DFT results

Q: What does r2SCAN give for tetragonal GaK$_4$Br$_5$ [I4]?
A: The lowest zone-center optical phonon frequency (negative if imaginary) is 38.80 1/cm.

Q: What does r2SCAN+rVV10 give for monoclinic Cu(NH$_3$)$_2$CO$_3$ [P2$_1$/c]?
A: The formation energy relative to the convex hull is 44 meV/atom, the cohesion energy is 4.13 eV atom⁻¹ and the calculated density is 2.49 g/cm^3.

Task: estimate the HSE06 result for rhombohedral Hg$_4$Mg$_3$Se$_2$Te$_5$ [R3m] (+0.8% uniaxial deformation along [0001]).
Answer: atomic volume 33 A^3/atom

Q: What does r2SCAN give for tetragonal InAg$_3$Ba$_2$Ge$_4$ [P$\bar{4}$m2]?
A: The unscreened free-carrier plasma energy ħω_p is 3.96 eV, the lowest principal unscreened plasma frequency is 2.27 eV, the lowest plasmon energy is 11.75 eV, the absorptance averaged over the solar spectrum in the opaque limit is 45 %, the daylight transmittance of a 10 nm film is 30 % and the energy width ΔE of the hyperbolic window is 0.00 eV.

Task: estimate the r2SCAN result for orthorhombic RuTiSr$_4$O$_8$ [Cmmm].
Answer: formation energy relative to the convex hull 0.0 meV/atom, cohesion energy 5.78 eV atom⁻¹ and calculated density 5.42 g/cm^3

Task: estimate the r2SCAN, with independent particles result for orthorhombic Ti$_2$CaO$_4$ [Cmcm].
Answer: film extinction coefficient at 193 nm 0.91, film RI at 193 nm 2.30 and film thickness required to reach an optical density of 3 at 193 nm 115 nm

Q: What does r2SCAN+rVV10 give for orthorhombic CrO$_3$ [Ama2]?
A: The calculated electronic band gap is 2.2 eV.
As measured, CrO3 (Ama2) has an optical gap of 2.0 eV.

Q: What does r2SCAN give for trigonal TiHfN [P3m1]?
A: The calculated density is 9.53 g/cm^3, the energy relative to competing phases is 64 meV/atom, the cohesion energy is 6.65 eV atom⁻¹ and the electronic density of states at the Fermi level N(E$_F$) is 0.84 per eV per atom.

Task: estimate the HSEsol result for diopside (MgCaSi$_2$O$_6$).
Answer: calculated min. direct gap 7.02 eV, calculated density 3.33 g/cm^3 and energy relative to competing phases -14 meV/atom
Experimentally, MgCaSi2O6 (C2/c) has a density of 3.277 g/cm³ (diopside, single crystal, 298 K, X-ray density).

Task: estimate the r2SCAN+rVV10 result for trigonal Bi$_2$La$_3$Se [P$\bar{3}$m1].
Answer: Im ε$_{inter}$ at ħω = 0.5 eV 27, Im ε$_{inter}$ at ħω = 0.75 eV 5.6, Im ε$_{inter}$ at ħω = 1 eV 2.6, Im ε$_{inter}$ at ħω = 1.25 eV 4.2, Im ε$_{inter}$ at ħω = 1.5 eV 5.5 and Im ε$_{inter}$ at ħω = 2 eV 9.3

Task: estimate the r2SCAN+rVV10 result for trigonal BiGd$_2$I$_2$ [P$\bar{3}$m1].
Answer: sliding barrier ΔE$_{slide}$ 1.37 meV Å⁻² and interlayer sliding barrier (at the harder gap if there are two) 1.37 meV Å⁻²

Q: What does r2SCAN give for Sr2YSnN3 [P21/m]?
A: The ΔE$_f$ is -1.0 eV atom⁻¹.

Q: What does r2SCAN give for tetragonal Zn$_{15}$Au$_4$Ag [P4/mmm]?
A: The Zn–Zn nearest-neighbor distance is 2.73 angstrom, the closest Au–Zn contact distance is 2.74 angstrom and the closest Ag–Zn contact distance is 2.76 angstrom.

Task: estimate the r2SCAN result for Ti3GeC [Cmcm].
Answer: average Bader volume of Ti 10.8 Å^3, average Bader volume of Ge 23.4 Å^3 and average Bader volume of C 13.6 Å^3

Task: estimate the HSE06 with spin-orbit coupling result for orthorhombic SnCa$_2$Ge$_5$Se$_8$ [Cmmm].
Answer: E$_{inv}$ (HSE06, negative for inverted bands) -0.47 eV

Task: estimate the HSE06 result for the (11-20) surface of SrAuP [P63/mmc] (4.3 Å film).
Answer: calculated electronic band gap 1.3 eV

Task: estimate the RPA, on RPBE's structures result for the (11-20) surface of Ru3GaGe2 [P-3m1].
Answer: E$_{ads}$^RPA(CO) -1.50 eV

Task: estimate the r2SCAN+rVV10 with HSE06 band edges result for R-3c AlF3(0001) on C2/c Y2SiO5(11-1).
Answer: valence band lineup (film measured from the substrate) -4.49 eV and conduction band lineup (film measured from the substrate) -0.30 eV

Task: estimate the PBEsol result for monoclinic RuTa$_5$ [C2/m].
Answer: ΔE$_f$ -0.2 eV atom⁻¹

Task: estimate the PET-MAD-S 1.6 (machine-learned potential) result for NaAuSe [Cmcm] (remark: without LO-TO splitting).
Answer: highest phonon wavenumber at q = 0 (without LO–TO splitting) 228 1/cm

Q: What does r2SCAN+rVV10 give for the hexagonal Pd$_2$Si(0001)/trigonal ZrSe$_2$(0001) interface (remark: this method failed a lab check: work of separation)?
A: The work of separation per unit area is 1.07 J/m^2.

Q: What does r2SCAN with HSE06's shift give for glassy germanium-tellurium-selenium (28 at.% Ge, 26 at.% Te and 46 at.% Se) (remark: a learned potential made the glass; this method failed a lab check: Tauc gap, between like materials)?
A: The calculated E$_{Tauc}$ is 1.084 eV.

Task: estimate the r2SCAN result for CaCuVOF6 [Ima2].
Answer: modulus of rigidity 22 GPa and Young modulus 59 GPa

Task: estimate the r2SCAN result for trigonal K$_3$Fe$_2$ScSe$_6$O$_{18}$ [P$\bar{3}$1m].
Answer: ΔE$_f$ -1.5 eV atom⁻¹